We ran r2SCAN on LaSc₄Pd₅ in P4/mmm and found that its reflectance (λ = 450 nm) is 34 %, its reflectance (λ = 550 nm) is 45 %, its reflectance (λ = 633 nm) is 56 % and its reflectance (λ = 650 nm) is 58 %. We ran r2SCAN on MgIn6Ga2 in Immm and found that its reflectance (λ = 450 nm) is 85 %, its reflectance (λ = 550 nm) is 85 %, its reflectance (λ = 633 nm) is 86 % and its reflectance (λ = 650 nm) is 87 %. When Sc2Ir5GeB2 in P4/mbm is calculated with r2SCAN, the reflectance (λ = 450 nm) is 50 %, the reflectance (λ = 550 nm) is 50 %, the reflectance (λ = 633 nm) is 45 % and the reflectance (λ = 650 nm) is 44 %. When Ba₂Pt₄CuAs₃ in P-4m2 is calculated with r2SCAN, the reflectance (λ = 450 nm) is 39 %, the reflectance (λ = 550 nm) is 47 %, the reflectance (λ = 633 nm) is 46 % and the reflectance (λ = 650 nm) is 46 %.